Simulation summary

NdMn2Ge2 [I4/mmm] / r2SCAN (remark: 4f moments left out) / d ln μ/d ln V of the magnetic moment μ: 0.60 / bulk modulus B: 82.3 GPa
Fe4CoAl [P4/mmm] / r2SCAN / real dielectric function ε1(633 nm): -2.7 / imaginary dielectric function ε2(633 nm): 18
Ti6Sb2S [P-62m] / r2SCAN / bare conduction-electron plasma energy Ep: 2.00 eV / unscreened plasma energy (minimum over polarisation directions): 1.71 eV / lowest bulk plasmon energy: 7.66 eV / plasmonic quality factor −ε1/ε2 at 633 nm: 0.32 / solar absorptance αs (opaque): 42 % / T_vis of a 10 nm film: 27 %
Ge3SiO8 [P3221] / r2SCAN / volume: 13.3 A^3/atom
ThUO4 [R-3m] / r²SCAN+U / magnitude of the spin contribution to the uranium magnetic moment in the presence of SOC: 1.62 μB / total spin moment M_spin with spin–orbit coupling (SOC): 1.89 μB per formula unit
PdSbSe3 [P21/m] / HSE06 / theoretical bandgap: 0.00 eV
HfIr3 on Ge(001) / r2SCAN / interfacial energy σ: 0.62 J/m^2
La2NiRhO6 [C2/m] / r²SCAN+U / volume: 12.2 A^3/atom